DFT results

(11-20) trigonal La2Pt3NiIn2 surface (P3m1), 4.6 Å film; PET-OMat-S (machine-learned potential); E_surf: 0.82 J/m²
(1 0 2) monoclinic LaVO4 surface (P2_1/c), terminated by 2 O (out of LaVO4), with LaVO2 (out of LaVO4) and LaVO4 beneath; r²SCAN; E_surf: 0.77 J/m²
SnS (Cmc21), (150) surface, ending in Sn over S and Sn; r²SCAN+rVV10; E_surf: 0.45 J/m²
(1 0 0) orthorhombic Sc3As2 surface (Pnma), Sc-terminated, with As and Sc beneath; r²SCAN; E_surf: 1.10 J/m²
(1 1 0) orthorhombic Mn14FeGa surface (Cmmm); r²SCAN; E_surf: 1.69 J/m²
(1 1 0) cubic NdIrSi surface (P2_13), terminated by a half-occupied layer of Nd, with NdIrSi beneath; r²SCAN; E_surf: 1.52 J/m²
(0 1 0) monoclinic PbAuF5 surface (C2/c); r²SCAN+rVV10; E_surf: 0.26 J/m²
(1 1 1) orthorhombic YCoSi2 surface (Cmcm), no spin; r²SCAN; E_surf: 1.62 J/m²
(1 0 1) orthorhombic Cr2VBO6 surface (Pnma); r²SCAN; E_surf: 1.72 J/m²
(0 1 1) orthorhombic TlIn2GaTe4 surface (I222); r²SCAN+rVV10 (remark: perhaps lowered by a distortion); E_surf: 0.29 J/m²
(0 0 1) monoclinic LaP7 surface (P2_1/c), P-terminated, with P, P and P beneath; r²SCAN; E_surf: 0.72 J/m²
LaB2N3 (P21), (10-1) surface; r²SCAN; E_surf: 0.96 J/m²
(1 3 2) orthorhombic Hg3TeSe2 surface (Imm2); r²SCAN; E_surf: 0.17 J/m²
(0 1 1) beta-Li5AlO4 surface; r²SCAN; E_surf: 0.85 J/m²
(0 0 1) monoclinic Rh2Cu5 surface (C2/c), 10.0 Å film; mBEEF (remark: doubtful: it includes the strain energy of another functional's geometry); E_surf: 1.84 J/m²
(1 1 0) chalcopyrite-type BeSiP2 surface, BeSiP2-terminated, with BeSiP2 beneath; r²SCAN; E_surf: 1.21 J/m²